{"formula": "Tl₂SnBr₆ (thallium tin bromide)", "sg": "No. 87", "xc": "r²SCAN+rVV10", "in-plane (ab) electron effective mass [m0]": 0.50, "effective mass of electrons along the crystallographic c axis [m0]": 0.48}
{"formula": "Zn(C₂NF₃)₂(AsF₆)₂", "sg": "No. 14", "xc": "r²SCAN+rVV10", "E_hull [meV atom⁻¹]": 150, "cohesive energy (E_coh) [eV per atom]": 4.14, "calculated density [g/cm3]": 2.98}
{"formula": "vacancy-ordered double perovskite cesium hexaiodoplatinate(IV)", "xc": "r²SCAN+rVV10", "mean onsite force constant of the cesium atoms [N/m]": 22, "mean onsite force constant of the platinum atoms [N/m]": 238, "mean onsite force constant of the iodine atoms [N/m]": 61}
{"formula": "L12 Ni₃Sn", "sg": "No. 221", "xc": "PBEsol", "min. optical phonon freq. at Γ (imag. as negative) [cm-1]": 146.1}